DFT results

r²SCAN shifted to the HSE06 gap run on IrSnTe in No. 14 finished: theoretical E_onset − Eg = 0.33 eV, photon energy at which the direct absorption coefficient reaches 10 μm⁻¹ = 1.52 eV, direct-transition absorption coefficient α(589 nm) = 30 per μm, ideal PCE at 0.5 μm absorber thickness (direct transitions only) = 21.8 %
r²SCAN+rVV10 shifted to the HSE06 gap run on MnAg2GeTe4 in No. 31 finished: theoretical E_onset − Eg = 0.10 eV, direct-transition absorption coefficient α(589 nm) = 12 per μm, ideal PCE at 0.5 μm absorber thickness (direct transitions only) = 28.4 %
r²SCAN+rVV10 shifted to the HSE06 gap run on Ga2BaAs2 in No. 14 finished: theoretical E_onset − Eg = 0.22 eV, photon energy at which the direct absorption coefficient reaches 10 μm⁻¹ = 2.16 eV, direct-transition absorption coefficient α(589 nm) = 6.7 per μm, ideal PCE at 0.5 μm absorber thickness (direct transitions only) = 21.7 %
r²SCAN shifted to the HSE06 gap with spin–orbit coupling run on C8H12BiCu2I5N4 in No. 2 finished: theoretical E_onset − Eg = 0.04 eV, photon energy at which the direct absorption coefficient reaches 10 μm⁻¹ = 2.39 eV, direct-transition absorption coefficient α(589 nm) = 0.00 per μm, ideal PCE at 0.5 μm absorber thickness (direct transitions only) = 15.4 %
r²SCAN+rVV10 shifted to the HSE06 gap run on PaCaRb2Se4 in No. 10 finished: theoretical E_onset − Eg = 0.26 eV, photon energy at which the direct absorption coefficient reaches 10 μm⁻¹ = 4.44 eV, direct-transition absorption coefficient α(589 nm) = 0.00 per μm, ideal PCE at 0.5 μm absorber thickness (direct transitions only) = 8.8 %
r²SCAN shifted to the HSE06 gap run on MgSrGe in No. 62 finished: theoretical E_onset − Eg = 0.45 eV, photon energy at which the direct absorption coefficient reaches 10 μm⁻¹ = 1.50 eV, direct-transition absorption coefficient α(589 nm) = 55 per μm, ideal PCE at 0.5 μm absorber thickness (direct transitions only) = 7.7 %
r²SCAN+rVV10 shifted to the HSE06 gap run on C14H8ClCuN4 in No. 13 finished: theoretical E_onset − Eg = 0.36 eV, photon energy at which the direct absorption coefficient reaches 10 μm⁻¹ = 1.90 eV, ideal PCE at 0.5 μm absorber thickness (direct transitions only) = 19.2 %
r²SCAN shifted to the HSE06 gap run on SrCaCd2O4 in Cmmm finished: theoretical E_onset − Eg = 0.65 eV, photon energy at which the direct absorption coefficient reaches 10 μm⁻¹ = 3.50 eV, direct-transition absorption coefficient α(589 nm) = 0.25 per μm, ideal PCE at 0.5 μm absorber thickness (direct transitions only) = 12.3 %
r²SCAN shifted to the HSE06 gap run on tetragonal CoMg2H5 finished: theoretical E_onset − Eg = 1.27 eV, photon energy at which the direct absorption coefficient reaches 10 μm⁻¹ = 2.67 eV, direct-transition absorption coefficient α(589 nm) = 0.00 per μm, ideal PCE at 0.5 μm absorber thickness (direct transitions only) = 4.6 %
r²SCAN+U shifted to the HSE06 gap run on V3TiO8 in No. 1 finished: theoretical E_onset − Eg = 0.48 eV, photon energy at which the direct absorption coefficient reaches 10 μm⁻¹ = 2.42 eV, direct-transition absorption coefficient α(589 nm) = 0.00 per μm, ideal PCE at 0.5 μm absorber thickness (direct transitions only) = 11.4 %
r²SCAN shifted to the HSE06 gap run on BeCa2N2 in No. 139 finished: theoretical E_onset − Eg = 0.97 eV, photon energy at which the direct absorption coefficient reaches 10 μm⁻¹ = 3.48 eV, direct-transition absorption coefficient α(589 nm) = 0.00 per μm, ideal PCE at 0.5 μm absorber thickness (direct transitions only) = 3.4 %
r²SCAN shifted to the HSE06 gap run on Ir2YK3O9 in No. 194 finished: theoretical E_onset − Eg = 0.18 eV, photon energy at which the direct absorption coefficient reaches 10 μm⁻¹ = 2.32 eV, direct-transition absorption coefficient α(589 nm) = 0.39 per μm, ideal PCE at 0.5 μm absorber thickness (direct transitions only) = 18.4 %
r²SCAN shifted to the HSE06 gap run on Os2Sr3O10 in No. 12 finished: theoretical E_onset − Eg = 0.21 eV, photon energy at which the direct absorption coefficient reaches 10 μm⁻¹ = 2.02 eV, ideal PCE at 0.5 μm absorber thickness (direct transitions only) = 19.9 %
r²SCAN+rVV10 shifted to the HSE06 gap run on MnInAlTe4 in I-4 finished: theoretical E_onset − Eg = 0.28 eV, photon energy at which the direct absorption coefficient reaches 10 μm⁻¹ = 2.71 eV, direct-transition absorption coefficient α(589 nm) = 0.00 per μm, ideal PCE at 0.5 μm absorber thickness (direct transitions only) = 15.6 %
r²SCAN+rVV10 shifted to the HSE06 gap run on AuBaSbTe3 in No. 11 finished: theoretical E_onset − Eg = 0.56 eV, photon energy at which the direct absorption coefficient reaches 10 μm⁻¹ = 1.80 eV, direct-transition absorption coefficient α(589 nm) = 22 per μm, ideal PCE at 0.5 μm absorber thickness (direct transitions only) = 17.5 %
r²SCAN+rVV10 shifted to the HSE06 gap run on RbPrSiTe4 in P21/m (remark: 4f levels left out) finished: theoretical E_onset − Eg = 0.56 eV, photon energy at which the direct absorption coefficient reaches 10 μm⁻¹ = 2.68 eV, direct-transition absorption coefficient α(589 nm) = 0.93 per μm, ideal PCE at 0.5 μm absorber thickness (direct transitions only) = 16.3 %